Computed values

At the MPB, on r2SCAN with the gap of HSE06 level, GaTe (space group R3m) (remark: the shortest wavelength that was tried) shows a shortest wavelength at which a waveguide's dispersion is anomalous of 2172 nm.